First-principles data

MoRe2W2S6Se4 in Cm, monoclinic; rev-vdW-DF2; unit cell volume 567.0 Å³; number of atoms in the cell 30